First-principles data

SrTe$_2$ (I4/mcm) / r2SCAN+rVV10 / calculated band-gap energy: 0.53 eV
Cu$_2$NiF$_9$ (C2) / r2SCAN+U / shear modulus: 47.6 GPa / Young's modulus E: 115 GPa / Poisson's ratio (μ): 0.21 / crystal density: 3.79 g/cm3 / bulk modulus under hydrostatic loading: 60.9 GPa / universal anisotropic index: 2.7
Mg$_2$SeI$_2$ (P-3m1), sheet, 3 monolayers / HISS+SOC / calculated minimum direct energy gap: 4.057 eV
B2 FeRh / LDA / bulk modulus: 218 GPa
Na$_4$Ce$_2$Br$_9$ (P-3c1) / r2SCAN+U / V/N: 32.6 Å3/atom
PbLa$_3$Sb$_4$Se$_4$S$_8$ (P1), (101) surface plane / r2SCAN+rVV10 / surface formation energy: 0.45 J/m²
SiSeS (P4/mbm) / HISS+SOC / near-Fermi-level density of states (DOS, window half-width ≈ 0.4 eV): 0.077 states/eV per atom
Lu$_3$TlC (Pm-3m), Si$_\text{C}$ center, 1/8 substitution / HSE06 (remark: doubtful) / near-Fermi-level density of states (DOS, window half-width ≈ 0.4 eV): 0.129 states/eV per atom
Hf$_2$TiPd$_4$Sb$_4$ (I-42m) / r2SCAN (remark: signs depend on the cell's orientation) / piezoelectric charge constant (d$_{14}$): 0.2 pC/N / piezoelectric charge constant (d$_{36}$): 0.8 pC/N
Sc$_3$InS$_6$ (C2), temperature: 300 / r2SCAN / largest principal value of the r2SCAN BTE lattice thermal conductivity tensor at room temperature: 2.52 W/(m K) / isotropic average of the lattice thermal conductivity tensor at room temperature without isotopic disorder (phonon Boltzmann equation, r2SCAN meta-GGA): 2.05 W/(m K) / τ$_{4ph}$⁻¹/τ$_{tot}$⁻¹ for heat-carrying modes (r2SCAN-BTE, T = 300 K): 5.9 % / thermal-conductivity-weighted median phonon mean free path at room temperature from r2SCAN BTE calculations: 49.5 nm / κ$_{lat}$ along the a axis at room temperature from the phonon Boltzmann equation in r2SCAN: 2.03 W/(m K) / lattice thermal cond. κ$_{latt}$ ∥ b (T = 300 K, r2SCAN, Boltzmann eq.): 1.60 W/(m K)
TiSi$_2$(021) (Cmcm)/rhombohedral Bi$_2$GeTe$_4$(0001) interface / r2SCAN+rVV10 (remark: this method failed a lab check: work of separation) / work of separation: 0.429 J/m²
Lu$_2$Mo$_4$O$_{15}$ (P2$_1$/c) / r2SCAN / dimensionless Fröhlich coupling strength for electrons: 4.75 / electron-polaron binding energy E$_b$: 274 meV / mean polar LO phonon energy: 54 meV
Sc$_2$InGa$_2$N$_5$ (C2/m) / PBEsol / m$_e$*: 0.54 m0
C14 HfAl$_2$ (P6$_3$/mmc), (21-30) surface plane / r2SCAN / surface formation energy: 1.83 J/m²
W3CrB4 (Imm2) / SevenNet-0 (machine-learned potential) / Hill shear modulus: 45.41 GPa / polycrystalline Young's modulus (Hill): 128.4 GPa / Poisson's ratio ν$_H$ in the Hill approximation: 0.414 / v$_L$ (polycrystal): 4.843 km/s / v$_t$ (polycrystal): 1.858 km/s / θ$_D$ from the mean sound velocity: 289.2 K
Rb3Y2InS6 (C2/m) / r2SCAN+rVV10 / m$_e$*: 0.77 m0
C10H6Cl6CoN2 (P-4b2) / r2SCAN+rVV10 / absolute value of eQV_zz/h at the nitrogen nucleus: 3.39 MHz / highest ν$_{NQR}$(N): 2.70 MHz
BaAgNbS$_4$ (P2$_1$/m), electrons / r2SCAN with spin–orbit coupling / thermopower S with 1e+18 carriers/cm³ at 600 K: -781 μV/K / thermopower S with 1e+19 carriers/cm³ at 600 K: -582 μV/K / thermopower S with 1e+20 carriers/cm³ at 600 K: -385 μV/K / thermopower S with 1e+21 carriers/cm³ at 600 K: -191 μV/K
c-In$_2$O$_3$, S$_\text{O}$ center / r2SCAN / metastable (2+/+) CTL above the VBM: 1.09 eV / metastable (+/0) CTL above the VBM: 0.43 eV
Er2Ge2O7 (P41212), Er on Ge's site / r2SCAN with HSE06 band edges (remark: further charges may be stable) / ZPL energy for electron capture by the 0 charge state: 3.62 eV / Franck–Condon shift for electron capture at charge 0: 1.39 eV / mean phonon energy E$_{ph}$ for capture of an electron by the 0 charge state: 60 meV / HR factor S, lower limit (e⁻ capture, charge state 0): 23.1 / classical electron capture barrier for charge state 0: 0.89 eV / emission peak energy for radiative electron capture in charge state 0: 2.22 eV
Ca$_3$ReH$_7$ (P6$_3$/mmc) / r2SCAN / formation enthalpy: -0.56 eV/atom
K$_2$NiSnO$_4$ (C2) / r2SCAN+U / Ni-site μ$_{spin}$ magnitude (incl. SOC): 1.65 μB / net spin moment μ$_S$ from a spin-orbit calculation: 2.00 μB per formula unit
FrNa2SbS4 (I-42m) / r2SCAN+rVV10 / EFG V$_{zz}$ (Sb): -0.41 ×10²¹ V/m² / antimony electric field gradient (EFG) asymmetry parameter: 0.00 / absolute value of eQV_zz/h at the antimony nucleus: 5.34 MHz / highest ν$_{NQR}$(Sb): 1.60 MHz / EFG V$_{zz}$ (S): 19.3 ×10²¹ V/m² / sulfur electric field gradient (EFG) asymmetry parameter: 0.12
C$_{12}$H$_6$Cl$_2$N$_4$O$_5$ (P-1) / r2SCAN+rVV10 shifted to the HSE06 gap / E$_{onset}$ (direct absorption, α = 1/μm): 3.07 eV / calculated energy difference ΔE (absorption onset minus band gap): 0.03 eV / E$_{onset}$ (direct absorption, α = 10/μm): 3.15 eV / direct absorption coefficient at 589 nm: 0.00 per μm / ideal solar conversion efficiency of a 0.5 micron thick PV cell without phonon-assisted absorption: 3.7 %
YNbAl$_4$ (F-43m) / r2SCAN / C$_{abs}$/V of a small sphere in water (400–700 nm): 9.3 μm²/μm³ / C$_{abs}$/V of a small sphere in water (700–1350 nm): 2.8 μm²/μm³
BaSr$_2$Ga$_2$Al$_3$ (P6$_3$/mmc) / r2SCAN / shear modulus: 31.8 GPa / Young's modulus E: 76.9 GPa / Poisson's ratio (μ): 0.21 / crystal density: 4.23 g/cm3 / bulk modulus under hydrostatic loading: 44.0 GPa / universal anisotropic index: 0.01
wolframite-type ScTaO4 (P2/c), O vacancy, site 4g at 0.28 0.39 0.06 / r2SCAN with HSE06 band edges (remark: further charges may be stable) / 300 K emission peak width (FWHM) for capture of a VBM hole by the +1 charge state: 0.70 eV
CrB-type ZrSi / r2SCAN / shear modulus: 99 GPa / Young's modulus E: 243 GPa
TbPO$_4$ (I4$_1$/amd), Mn$_\text{Tb}$ center / r2SCAN with HSE06 band edges / number of unpaired spins in the +1 charge state (4f electrons not counted): 3 / number of unpaired spins in the 0 charge state (4f electrons not counted): 4 / number of unpaired spins in the -1 charge state (4f electrons not counted): 5 / number of unpaired spins in the -4 charge state (4f electrons not counted): 4
KAgCl3 (R-3c), -1.6% biaxial strain in the (0001) plane / OFR2 / near-Fermi-level density of states (DOS, window half-width ≈ 0.2 eV): 0.265 states/eV per atom
Sb(0001) on TiO2(101) (rutile structure) / r2SCAN+rVV10 with HSE06 band edges / n-type Schottky barrier: 0.496 eV
CsK2NpCl6 (P21/c) / r2SCAN+U / absolute value of eQV_zz/h at the potassium nucleus: 1.78 MHz / highest ν$_{NQR}$(K): 1.02 MHz